With r2SCAN+rVV10, we obtain for Mg2(SO4)S [P2/c] a magnetic moment of 0.00 μB/formula unit.